Computed values

We ran DFT (LDA) on YSbV<sub>2</sub>O<sub>8</sub> in P2, no. 3 (remark: doubtful) and found that its hole mass (harmonic mean over directions) is 1.187 m_e. We ran DFT-r2SCAN on Sn<sub>2</sub>Al<sub>4</sub>Ca<sub>3</sub> in P-62m, no. 189 (remark: metallic, and in good metals electrons carry most of the heat) and found that its electronic thermal conductivity by Wiedemann Franz at 300 K is 26 W/(m K), its bulk over shear modulus is 1.67, its longitudinal sound speed is 5.13 km/s, its transverse sound speed is 2.96 km/s, its mean sound speed is 3.28 km/s, its Debye temperature is 340 K and its minimum lattice thermal conductivity is 0.74 W/(m K). We ran DFT-PBEsol on the In<sub>2</sub>Ag<sub>2</sub>Au<sub>3</sub>(001) surface in P-1, no. 2 (19.8 Å thin film) and found that its calculated band gap is 0.00 eV. We ran r²SCAN+D3(BJ) on AuRbC<sub>2</sub> in P4/mmm, no. 123 (remark: doubtful: it includes the strain energy of another functional's geometry) and found that its formation energy is 0.15 eV per atom. We ran r²SCAN+rVV10 on PaCr<sub>2</sub>Tl<sub>3</sub>Se<sub>6</sub> in C2/m, no. 12 and found that its volume is 25.4 Å³ per atom. We ran r²SCAN+rVV10 on TaTi<sub>2</sub>S<sub>5</sub> in P-1, no. 2 and found that its net magnetic moment is 0.00 μB per atom. We ran CHGNet 0.3.0 (machine-learned potential) on Ga<sub>3</sub>AlCaO<sub>7</sub> in P1, no. 1 (uniaxially strained by -1% along [010]) (remark: without LO-TO splitting) and found that its highest zone-center phonon frequency is 795 cm⁻¹. When the (11-20) surface of FeZrSbO6 in P312 is calculated with DFT-r2SCAN, the surface energy is 1.32 J/m². When SnRh<sub>4</sub>Mn<sub>2</sub>Ge in P4/mmm, no. 123 is calculated with DFT-r2SCAN, the shear modulus is 70 GPa and the Young's modulus is 188 GPa. We ran DFT-r2SCAN on AlIr<sub>2</sub>YB in Cmcm, no. 63 and found that its resistivity times mean free path along worst axis is 33.9 ×10⁻¹⁶ Ω m². When Hg<sub>2</sub>Cd<sub>3</sub>S<sub>5</sub> in R3m, no. 160 (uniaxially strained by -3% along [0001]) is calculated with DFT-HSE06, the lattice constant a is 4.211 Å, the lattice constant c is 49.53 Å, the density is 5.885 g/cm³, the mean distance to the nearest neighbour is 2.541 Å, the shortest distance from Hg to its first shell of neighbours is 2.550 Å and the longest distance from Hg to its first shell of neighbours is 2.555 Å. When GaAlTe3 in Cc is calculated with DFT-HSE06, the volume is 32.5 Å³ per atom.